| Crystal | Symmetry | System | Functional | Remark | Result | measured |
|---|---|---|---|---|---|---|
| La$_{3}$IrNi$_{2}$Zn$_{3}$ | P$\bar{6}$2m, no. 189 | - | PBEsol+DMFT | - | Sommerfeld constant 11.511 mJ/(mol K²) | - |
| ZrIrBi | F$\bar{4}$3m, no. 216 | - | r2SCAN | - | isochoric molar heat capacity at 50 K 26.4 J/(mol K); isochoric molar heat capacity at 100 K 53.7 J/(mol K); isochoric molar heat capacity at 200 K 68.4 J/(mol K); isochoric molar heat capacity at 298 K 71.7 J/(mol K); isochoric molar heat capacity at 600 K 74.1 J/(mol K); isochoric molar heat capacity at 1000 K 74.7 J/(mol K) | - |
| PtB (platinum monoboride) | R$\bar{3}$m, no. 166 | - | r2SCAN | - | E$_{hull}$ 13 meV/atom; E$_{coh}$ 6.14 eV/atom; DOS at E$_{F}$ 0.19 per eV per atom; bare Sommerfeld coefficient 0.88 mJ/(mol K²); calculated density 14.69 g cm⁻³; E$_{form}$ (SOC) -0.188 eV/atom | PtB (hexagonal, P63/mmc): density = 17.25 g/cm³ (theoretical density) |
| Ni$_{4}$Pd$_{5}$Pt$_{2}$ | C2/m, no. 12 | - | r2SCAN | - | E$_{hull}$ 41 meV/atom; E$_{coh}$ 4.61 eV/atom; DOS at E$_{F}$ 0.77 per eV per atom; bare Sommerfeld coefficient 19.9 mJ/(mol K²); calculated density 12.79 g cm⁻³; E$_{form}$ (SOC) -0.018 eV/atom | - |
| a-Ge$_{43}$Te$_{38}$Si$_{19}$ | - | - | r2SCAN+rVV10 | a learned potential made the glass | vibrational entropy at 300 K 4.64 k_B per atom; zero-point energy per atom 30.2 meV/atom | - |
| Nb$_{2}$MoRu | P4/mmm, no. 123 | - | PBEsol | - | minimum optical phonon frequency ω$_{min}$ at the Γ point (imaginary modes negative) 149.8 cm-1; linear CTE α$_{avg}$ (300 K) 5.630 ppm/°C; linear thermal expansion coefficient perpendicular to the c axis at 300 K 5.150 ppm/°C; c-axis coefficient of thermal expansion (CTE) at 300 K 6.591 ppm/°C; Grüneisen parameter at 300 K 1.692; Cp (300 K) 95.32 J/(mol K) | - |
| DyNiIn | P-62m | - | r2SCAN | - | E$_{hull}$ 5 meV/atom; DOS at E$_{F}$ 0.91 per eV per atom; bare Sommerfeld coefficient 6.42 mJ/(mol K²); calculated density 9.40 g cm⁻³ | - |
| ordered Ta$_{0.5}$Nb$_{0.5}$C (001) | I4$_{1}$/amd, no. 141 | 6.7 Å thick | PBEsol+DMFT | - | Sommerfeld constant 1.718 mJ/(mol K²) | - |
| monoclinic Gd$_{2}$MoO$_{6}$ | - | - | r2SCAN | - | isochoric molar heat capacity at 50 K 32.4 J/(mol K); isochoric molar heat capacity at 100 K 81.0 J/(mol K); isochoric molar heat capacity at 200 K 142.2 J/(mol K); isochoric molar heat capacity at 298 K 173.7 J/(mol K); isochoric molar heat capacity at 600 K 207.9 J/(mol K); isochoric molar heat capacity at 1000 K 217.8 J/(mol K) | - |
| LaBi$_{5}$ | Cmmm, no. 65 | - | r2SCAN+rVV10 | - | E$_{hull}$ 91 meV/atom; E$_{coh}$ 3.18 eV/atom; DOS at E$_{F}$ 0.51 per eV per atom; bare Sommerfeld coefficient 7.26 mJ/(mol K²); calculated density 10.5 g cm⁻³; E$_{form}$ (SOC) -0.352 eV/atom | - |
| hexagonal dysprosia (Dy2O3) | - | - | r2SCAN | - | lattice vibrational entropy at 50 K 10.5 J/(mol K); lattice vibrational entropy at 100 K 34.5 J/(mol K); lattice vibrational entropy at 200 K 80.0 J/(mol K); lattice vibrational entropy at 298 K 117.5 J/(mol K); lattice vibrational entropy at 600 K 195.0 J/(mol K); lattice vibrational entropy at 1000 K 256.5 J/(mol K) | Dy2O3 (Ia-3): standard entropy = 35.8 cal/(mol K) (298.15 K, includes estimated low-temperature extrapolation, cryogenic heat capacity) |
| Y$_{2}$Co$_{15}$Ni$_{2}$ | R$\bar{3}$m, no. 166 | - | r2SCAN | - | E$_{hull}$ 24 meV/atom; E$_{coh}$ 4.73 eV/atom; DOS at E$_{F}$ 0.85 per eV per atom; bare Sommerfeld coefficient 37.8 mJ/(mol K²); calculated density 8.19 g cm⁻³ | - |
| YScAg$_{4}$ | P4/mmm, no. 123 | - | r2SCAN | - | E$_{hull}$ 10 meV/atom; E$_{coh}$ 3.56 eV/atom; DOS at E$_{F}$ 0.39 per eV per atom; bare Sommerfeld coefficient 5.52 mJ/(mol K²); calculated density 7.87 g cm⁻³ | - |
| amorphous Sn58Ga35In7 oxide | - | - | r2SCAN+rVV10 | a learned potential made the glass | vibrational entropy at 300 K 2.33 k_B per atom; zero-point energy per atom 69.4 meV/atom | - |
| GdCrO$_{4}$ (gadolinium chromate(V)) | I4$_{1}$/amd, no. 141 | (110) face, 5.1 Å thick | PBEsol+DMFT | - | Sommerfeld constant 41.274 mJ/(mol K²) | - |
| Rb4TeI7 | C2/m | - | r2SCAN+rVV10 | - | E$_{hull}$ 104 meV/atom; E$_{coh}$ 2.44 eV/atom; DOS at E$_{F}$ 0.20 per eV per atom; bare Sommerfeld coefficient 5.5 mJ/(mol K²); calculated density 3.91 g cm⁻³; E$_{form}$ (SOC) -1.097 eV/atom | - |
| NbTiCN | R3m | at 7.5 GPa | PBEsol+DMFT | - | Sommerfeld constant 3.396 mJ/(mol K²) | - |
| CaTaAsO$_{6}$ | P$\bar{3}$1c, no. 163 | - | r2SCAN | - | isochoric molar heat capacity at 50 K 23.4 J/(mol K); isochoric molar heat capacity at 100 K 62.1 J/(mol K); isochoric molar heat capacity at 200 K 125.1 J/(mol K); isochoric molar heat capacity at 298 K 162.9 J/(mol K); isochoric molar heat capacity at 600 K 205.2 J/(mol K); isochoric molar heat capacity at 1000 K 216.9 J/(mol K) | - |
| Fe$_{3}$F$_{8}$·2H$_{2}$O | P$\bar{1}$, no. 2 | - | r2SCAN+U | - | lattice vibrational entropy at 50 K 24 J/(mol K); lattice vibrational entropy at 100 K 90 J/(mol K); lattice vibrational entropy at 200 K 226 J/(mol K); lattice vibrational entropy at 298 K 338 J/(mol K); lattice vibrational entropy at 600 K 571 J/(mol K); lattice vibrational entropy at 1000 K 762 J/(mol K) | - |
| VIrPtZn | P4mm, no. 99 | - | r2SCAN | - | E$_{hull}$ 47 meV/atom; E$_{coh}$ 5.31 eV/atom; DOS at E$_{F}$ 0.37 per eV per atom; bare Sommerfeld coefficient 3.48 mJ/(mol K²); calculated density 14.92 g cm⁻³; E$_{form}$ (SOC) -0.557 eV/atom | - |
| YNiZnSi2 | I-4m2 | - | PBEsol+DMFT | - | Sommerfeld constant 2.770 mJ/(mol K²) | - |
| FeCoSi | Pnma | - | PBEsol+DMFT | - | Sommerfeld constant 27.666 mJ/(mol K²) | - |
| BaMoSbO$_{6}$ | P312, no. 149 | - | r2SCAN+U | - | lattice vibrational entropy at 50 K 22.5 J/(mol K); lattice vibrational entropy at 100 K 61.2 J/(mol K); lattice vibrational entropy at 200 K 134.1 J/(mol K); lattice vibrational entropy at 298 K 195.3 J/(mol K); lattice vibrational entropy at 600 K 329.4 J/(mol K); lattice vibrational entropy at 1000 K 439.2 J/(mol K) | - |
| CaRh | Pm$\bar{3}$m, no. 221 | double counting: fixed, bands: pbesol, kelvin: 600 | PBEsol+DMFT at 600 K with a fixed double counting | - | smaller of the magnetic-ion shares of the valence and conduction band edge states in DMFT, taken as 0 when no gap exists or a wide band sets it 0.00 %; electronic heat capacity coefficient by DMFT 3.18 mJ/(mol K²) | - |